Simulation summary

* orthorhombic Ca2GaGe (No. 38): r²SCAN ⟨q_Bader⟩(Ca) 1.36 e, ⟨q_Bader⟩(Ga) -1.11 e, ⟨q_Bader⟩(Ge) -1.60 e
* rhombohedral Ni3CuSi6 (No. 166): r²SCAN λ_dip (reflectance) 440 nm, R_min at the reflectivity dip 46 %